Computed values

Compound	Symmetry	Method	Reflectance (450 nm) [%]	Reflectance (550 nm) [%]	Reflectance (633 nm) [%]	Reflectance (650 nm) [%]
CuFeSc2C	P4/mmm	r²SCAN	43	43	43	43